Computed values

| compound | symmetry | system | theory | remark | result |
|---|---|---|---|---|---|
| Se₅Ti | Cmcm, No. 63 | - | r²SCAN + SOC | The undoped crystal's own electrons and holes change the coefficient by 10 μV/K or more up to 10¹⁹ per cm³ at 300 K, up to 10¹⁹ at 600 K and up to 10²⁰ at 900 K, and the second set's often at heavier doping and lower temperature too. Those values, of which some even have their sign reversed, hang on the gap, and on giving electrons and holes the same relaxation time. r2SCAN usually makes a gap too narrow | intrinsic electrical conductivity divided by the relaxation time at 300 K 1.2 ×10¹⁸ per Ω m s; intrinsic electrical conductivity divided by the relaxation time at 600 K 6.8 ×10¹⁸ per Ω m s; intrinsic electrical conductivity divided by the relaxation time at 900 K 14 ×10¹⁸ per Ω m s |
| Ba₂Te₇TiU | Pnma, No. 62 | - | r²SCAN+rVV10 | - | magnetic polarization J 0.076 T; spin polarization P at the Fermi energy 41 % |
| Bi₃InS₆ | P2₁/m, No. 11 | - | r²SCAN+rVV10 | - | magnetization M 0.00 μB/atom |
| AlIn₃La₂Zn₄ | P4̄m2, No. 115 | - | DFT (r2SCAN) | - | L* 80; CIELAB a* (+ red, − green) 2; b* 0.00; CIE 1976 a,b chroma 2 |
| Ba2ZnSc(BO3)3 | P-1 | - | DFT (r2SCAN) | - | compression modulus 82 GPa |
| C₂CrY | P6₃/mmc, No. 194 | double counting: fixed, bands: pbesol, kelvin: 600 | PBEsol+DMFT at 600 K with a fixed double counting | - | smaller of the magnetic-ion shares of the valence and conduction band edge states in DMFT, taken as 0 when no gap exists or a wide band sets it 0.00 % |
| CaZn2 | P63/mmc | dilute Si solute | DFT (r2SCAN) | it replaces Zn | enthalpy of solution at saturation 0.45 eV; solute-induced volume change -3.5 Å³ per solute atom |
| Fr₄O₄Os | I4/m, No. 87 | - | r²SCAN+rVV10 | - | computed band gap 0.98 eV |
| O₁₂Pa₂Y₅ | C2/m, No. 12 | - | DFT (r2SCAN) | - | d_NN(Pa–O) 2.12 angstrom; d_NN(Y–O) 2.19 angstrom |
| CuPSe₂ | P2₁/c, No. 14 | - | hybrid DFT (HSE06) | - | computed smallest direct gap 1.56 eV; computed E_g (with SOC) 1.02 eV |
| Ce₂MgRb₂S₆ | C2/m, No. 12 | - | r²SCAN+rVV10 | - | cell volume per atom 29.0 Å^3/atom |
| AgZnVSO3 | P1 | - | DFT (r2SCAN) | - | average high-frequency dielectric constant 4.711; isotropically averaged refractive index n(λ → ∞) 2.171 |
| Hf2Pd | I4/mmm | (101) surface, ending in half a plane of Pd over Hf | DFT (r2SCAN) | - | outward relaxation of surface Pd atoms relative to the slab center -0.20 angstrom |
| Ba₃Bi₂ | P3̄m1, No. 164 | - | SevenNet-0 (machine-learned potential) | - | formation enthalpy -1.00 eV/atom |
| Ag2Al2TeSe3 | C2 | - | r²SCAN+rVV10 | - | compression modulus 58 GPa |
| NiPd₈RuV₂ | C2/m, No. 12 | +1.6% uniaxial strain along [010] | hybrid DFT (HSE06) | - | D(E) averaged from about 0.4 eV below to about 0.4 eV above E_F 0.696 states/eV per atom; E_strained − E_unstrained 1.656 meV per atom; longitudinal stress in uniaxial tension (+) or compression (−) 2.221 GPa |
| Ba2ZnSe3 | Pnma | - | DFT (r2SCAN) | - | computed band gap 2.20 eV |
| As₂CuO₆ | C2/m, No. 12 | at 600 K | DFT (r2SCAN) | - | lattice contribution to the thermal conductivity parallel to a 8.6 W/m·K; lattice thermal conductivity along the b axis 8.2 W/m·K; κ_L,c 4.4 W/m·K |
| CsF₆LaPb | P3, No. 143 | - | DFT (r2SCAN) | - | compression modulus 54 GPa |
| Ag2CdSiS4 | Pmn21 | -2.4% biaxial strain in the (010) plane | MACE-MPA-0+D3(BJ) (machine-learned potential) | - | E_strained − E_unstrained 4.170 meV per atom; average in-plane normal stress (+ tensile, − compressive) -1.242 GPa |
| CoMo₂NiSi₂ | R3m, No. 160 | Zn replacing Si (ZnSi) (4-fold site), 1 in 8 | DFT-PBEsol | - | D(E) averaged from about 0.4 eV below to about 0.4 eV above E_F 1.135 states/eV per atom |
| PdSn4 | Ccce | - | DFT (r2SCAN) | - | r.m.s. amplitude of vibration of palladium parallel to the a axis at 298 K 0.094 angstrom; Pd rms displacement from equilibrium along b, ⟨u_b²⟩^(1/2), at 298 K 0.108 angstrom; √⟨u_c²⟩ of Pd at 298 K 0.095 angstrom; r.m.s. amplitude of vibration of tin parallel to the a axis at 298 K 0.111 angstrom; Sn rms displacement from equilibrium along b, ⟨u_b²⟩^(1/2), at 298 K 0.113 angstrom; √⟨u_c²⟩ of Sn at 298 K 0.114 angstrom |
| Au₄Cs₁₂K | Im3̄, No. 204 | - | DFT (r2SCAN) | - | compression modulus 3 GPa |
| SrHfO₃(001) (orthorhombic perovskite type)–W(110) interface | - | - | r²SCAN+rVV10 | - | separation between the metal and substrate slabs 1.45 angstrom |